ZrGaCd2 (space group I4/mmm) by r²SCAN → mean density of states in a window of roughly ±0.2 eV centred on E<sub>F</sub> 0.775 states/eV per atom, average Fermi velocity 4.521 10⁵ m/s